Calculated properties

compound; space group; functional; bulk modulus [GPa]
MgPd5Sb; #123; r2SCAN; 140
TaNb2Mo3; Amm2; PBEsol; 235
Ti3TaIn2N2; #156; r2SCAN; 166
Y6BiP4; Cmcm; r2SCAN+rVV10; 79